First-principles data

Ir5Au [No. 10]
functional: DFT-PBEsol
remark: doubtful: two programs disagree under PBEsol
extinction coefficient at 589 nm: 5.644
extinction coefficient at 193 nm: 1.805